DFT results

| Compound | Space group | Method | Remark | Final-state energy EFS for H2 dissociation (adjacent fragments, RPBE) [eV] |
|---|---|---|---|---|
| intermetallic TaPdPt2(001) slab | Pmmn, orthorhombic | RPBE | on (001), next to Pt and Ta | -0.16 |